MACE-MPA-0 (machine-learned potential) run on rhombohedral LaKSe₂ (R-3m, #166) finished: cell volume V (hexagonal axes, 12 atoms) = 396.7 Å³, volume per atom = 33.06 Å³
PET-OMat-S (machine-learned potential) run on tetragonal NiLaGe₃ (I4mm, #107) finished: cell volume V (10 atoms) = 191.2 Å³
r2SCAN run on Pd3Zn (Pm-3m) finished: cell volume V (Z = 1) = 58.16 Å³
r2SCAN run on Ti6Re (R-3) finished: cell volume V (hexagonal axes) = 351.8 Å³, number of formula units Z = 3, volume per atom = 16.75 Å³
HSE06 run on triclinic ZnMg₄STeSe₃ (P1, #1) finished: cell volume V = 260.9 Å³, number of formula units Z = 1
PBEsol run on tetragonal BiPd₂Y (P4/mmm, #123) finished: cell volume V = 82.24 Å³, number of atoms in the cell = 4
r2SCAN run on trigonal Sn₂CuCoSc₂ (P3m1, #156) finished: cell volume V = 113.2 Å³, number of formula units Z = 1, volume per atom = 18.86 Å³
PET-MAD-S 1.6+D3(BJ) (machine-learned potential) run on rhombohedral NbKO₃ (R3m, #160) finished: cell volume V (hexagonal axes, Z = 3) = 194.0 Å³